First-principles data

DFT (LDA) gives trigonal TiLiNaF₆ [No. 149] an energy of mixing from Li2TiF6 and Na2TiF6 in the P-31m structure of 13.02 meV/atom, a shear modulus (Hill average) of 35.66 GPa, a Young's modulus (Hill average) of 91.62 GPa, a highest zone-centre vibration of the computed cell of 617.0 cm⁻¹, a Poisson's ratio (Hill average) of 0.285 and a longitudinal speed of sound in a polycrystal of 5.984 km/s.